First-principles data

- Ta$_3$Te$_4$ (space group C2/m): DFT (r2SCAN) elastic tensor component C$_{46}$ 8.6 GPa